DFT results

When the XPS In 3d signal of InAl2Sb3 (Cc) (reference: indium, in space group 139) is calculated with r2SCAN meta-GGA, the core-level binding energy referenced to the VBM is 444.01 eV, the binding energy shift ΔE_B is 0.11 eV, the ΔBE (initial-state contribution) is -0.34 eV and the core-level shift due to final-state effects is 0.44 eV.